Compound & Space group & Theory & Result \\
\hline
Pt2HfGe2 & I4/mmm & HSE06 & conventional cell volume (Z = 2) 173.7 Å³; volume per atom 17.37 Å³ \\
Hf2BN & R-3m & r2SCAN & unit-cell volume (hexagonal axes, Z = 12) 593.8 Å³ \\